DFT results

DFT (r2SCAN) run on hexagonal Mn3Sn (space group P6_3/mmc), 600 K finished: median free path (heat carriers) = 5.3 nm, median speed (heat carriers) = 2.3 km/s, median lifetime (heat carriers) = 2.5 ps
DFT (r2SCAN) run on CaScF5 (space group C2/c) (remark: without LO-TO splitting) finished: highest zone-center phonon frequency = 590 cm⁻¹
DFT (r2SCAN) run on SrPtF6 (space group P-31c) finished: electron density of states mass = 11 m_e, effective density of conduction states at 300 K = 9.6e+20 per cm³, distance to the next conduction band = 0.01 eV, hole mass = 8.2 m_e, hole density of states mass = 15 m_e, effective density of valence states at 300 K = 1.5e+21 per cm³
r²SCAN+U run on triple perovskite Ba3CoNb2O9, 300 K finished: frequency below which heat is carried (50%) = 62 cm-1, frequency below which heat is carried (90%) = 262 cm-1
SCAN run on Ge2Zn2STe3 (space group P4/mmm) finished: density of states within about 0.2 eV of the Fermi level = 0.214 states/eV per atom
DFT (r2SCAN) run on Mn3Au11 (space group C2/m), (20-1) slab, half a plane of Au termination above Au, Au, Au and Mn finished: tensile surface stress averaged over directions = 1.3 N/m
r²SCAN+D3(BJ) run on 1T-TaSe2, uniaxially strained by +1.6% along [11-20], zero transverse strain finished: lowest optical phonon at the zone centre (negative if imaginary) = 150.7 cm⁻¹
r²SCAN+U run on BaTi2Nb2O6 (space group P4/mmm) finished: quadrupole coupling size (Ti) = 29.2 MHz, highest NQR line (Ti) = 6.26 MHz, field gradient Vzz (Nb) = -4.84 ×10²¹ V/m², field gradient's asymmetry (Nb) = 0.22, quadrupole coupling size (Nb) = 37.4 MHz, highest NQR line (Nb) = 6.22 MHz
MACE-MPA-0 (machine-learned potential) run on MgLi2TiS4 (space group I-42m) finished: volume = 22 Å³ per atom
DFT (r2SCAN) run on PdRhO3 (space group Cmmm) finished: resistivity times mean free path along worst axis = 57.0 ×10⁻¹⁶ Ω m²
hybrid DFT (HSE06) run on Mg2Zn5S7 (space group R3m), at the lattice parameters of Mg2Cd5S7 finished: lowest optical phonon at the zone centre (negative if imaginary) = 34.29 cm⁻¹
r²SCAN + spin-orbit coupling run on LiPrGe (space group P-62m), electrons (remark: The undoped crystal's own electrons and holes change the coefficient by 10 μV/K or more up to 10¹⁹ per cm³ at 300 K, up to 10²⁰ at 600 K and up to 10²⁰ at 900 K, and the second set's often at heavier doping and lower temperature too. Those values hang on the overlap, and on giving electrons and holes the same relaxation time. r2SCAN can close a real gap. In the DFT code and without spin-orbit coupling, HSE06 gives these bands no gap) finished: Seebeck coefficient at 600 K (doping 1e+18 per cm³) = -40 μV/K, Seebeck coefficient at 600 K (doping 1e+19 per cm³) = -49 μV/K, Seebeck coefficient at 600 K (doping 1e+20 per cm³) = -80 μV/K, Seebeck coefficient at 600 K (doping 1e+21 per cm³) = -24 μV/K
N12 run on NaAlI4 (space group I-4) (remark: doubtful) finished: hole mass (harmonic mean over directions) = 4.746 m_e
r²SCAN+rVV10 run on KBrCl3 (space group P1) finished: calculated band gap = 2.6 eV
DFT (r2SCAN) run on AuGe2SiP4 (space group Fmm2) finished: mean interband ε2 from 800 to 2500 nm = 4.9
DFT (r2SCAN) run on MnB4 (space group Pnnm) finished: largest spin moment within a sphere = 0.73 μB, mean spin splitting in the top 1 eV of filled states = 0.038 eV, mean spin splitting in the bottom 1 eV of empty states = 0.11 eV, best other order less best altermagnet = 4.7 meV per magnetic atom
DFT-PBEsol run on Pb3HgTe4 (space group P4/mmm), external pressure of 2 GPa finished: reflectance at 589 nm = 66.74 %, refractive index at 193 nm = 1.357, extinction coefficient at 193 nm = 1.870
hybrid DFT (HSE06) run on O0.5714In0.1429Ga0.1429Zn0.1429 glass, substitutional Re on the Ga site (ReGa) (remark: this method missed its lab check; a learned potential made the glass; only 2 of 6 sites gave a value) finished: standard deviation over sites of the vertical level above valence band (charge -1 to 0) = 0.04 eV
hybrid DFT (HSE06) run on Ca4As2S (space group I-42d) finished: calculated band gap = 2.4 eV
PET-OMat-S (machine-learned potential) run on YAgTe2 (space group P-421m) finished: bulk modulus = 38 GPa
WC run on BaZn2AgSi (space group I4mm) finished: formation energy = -0.3 eV per atom
r²SCAN+rVV10 run on TiTa2Mo (space group Immm) finished: formation energy = -0.1 eV per atom
DFT (r2SCAN) run on CaLaNi2Pt6B2 (space group Cmmm) finished: mean Bader basin volume (Ca) = 13.8 Å³, mean Bader basin volume (La) = 18.5 Å³, mean Bader basin volume (Ni) = 13.4 Å³, mean Bader basin volume (Pt) = 19.4 Å³, mean Bader basin volume (B) = 6.5 Å³
DFT (r2SCAN) run on Cr3Fe2N (space group P4_12_12) finished: log moment slope with log volume = 1.69, hydrostatic bulk modulus = 130 GPa